We ran DFT (r2SCAN) on YPt₂In₅ [#71] and found that its unscreened free-carrier plasma energy ħω_p is 4.43 eV, its minimum unscreened plasma energy over polarizations is 3.96 eV, its lowest plasmon frequency is 12.56 eV, its −ε′/ε″ (633 nm) is 0.10, its α_s (opaque sample) is 37 % and its visible transmittance T_vis at a film thickness of 10 nm is 15 %.
We ran DFT (r2SCAN) on ZrPt₂Zn [#225] and found that its unscreened free-carrier plasma energy ħω_p is 6.20 eV, its lowest plasmon frequency is 13.34 eV, its −ε′/ε″ (633 nm) is 0.76, its α_s (opaque sample) is 35 %, its visible transmittance T_vis at a film thickness of 10 nm is 53 % and its average interband ε₂ between 800 and 2500 nm is 40.
We ran DFT (r2SCAN) on Mg₃Ni₄In₂ [#164] and found that its unscreened free-carrier plasma energy ħω_p is 5.45 eV, its minimum unscreened plasma energy over polarizations is 4.76 eV, its lowest plasmon frequency is 13.49 eV, its −ε′/ε″ (633 nm) is 0.18, its α_s (opaque sample) is 40 % and its visible transmittance T_vis at a film thickness of 10 nm is 39 %.
We ran DFT (r2SCAN) on LaAu₈Bi₃ [#160] and found that its unscreened free-carrier plasma energy ħω_p is 2.41 eV, its lowest plasmon frequency is 11.29 eV, its −ε′/ε″ (633 nm) is 0.04, its α_s (opaque sample) is 39 %, its visible transmittance T_vis at a film thickness of 10 nm is 16 % and its hyperbolic bandwidth is 0.00 eV.
We ran DFT (r2SCAN) on Y3PdSn3Ge2 [P-62m] and found that its unscreened free-carrier plasma energy ħω_p is 3.87 eV, its minimum unscreened plasma energy over polarizations is 2.96 eV, its lowest plasmon frequency is 14.19 eV, its −ε′/ε″ (633 nm) is 0.11, its α_s (opaque sample) is 40 % and its visible transmittance T_vis at a film thickness of 10 nm is 21 %.
When Au2InGa [C2/m] is calculated with DFT (r2SCAN), the unscreened free-carrier plasma energy ħω_p is 8.66 eV, the minimum unscreened plasma energy over polarizations is 8.23 eV, the lowest plasmon frequency is 10.35 eV, the −ε′/ε″ (633 nm) is 1.5, the α_s (opaque sample) is 15 % and the visible transmittance T_vis at a film thickness of 10 nm is 16 %.
When La₂PbSb [#63] is calculated with r2SCAN+rVV10, the unscreened free-carrier plasma energy ħω_p is 2.18 eV, the minimum unscreened plasma energy over polarizations is 1.77 eV, the lowest plasmon frequency is 12.06 eV, the α_s (opaque sample) is 57 %, the visible transmittance T_vis at a film thickness of 10 nm is 33 % and the hyperbolic bandwidth is 0.00 eV.
When TiSiTe [#129] is calculated with r2SCAN+rVV10, the unscreened free-carrier plasma energy ħω_p is 3.24 eV, the minimum unscreened plasma energy over polarizations is 1.24 eV, the lowest plasmon frequency is 18.27 eV, the α_s (opaque sample) is 54 %, the visible transmittance T_vis at a film thickness of 10 nm is 30 % and the hyperbolic bandwidth is 0.15 eV.